Calculated properties

Formula  Space group  Functional  Enthalpy of formation [eV atom⁻¹]
monoclinic BiSnF7  P21/c  r²SCAN  -2.68
monoclinic Ca2NpVO6  P21/c  r²SCAN+U  -3.14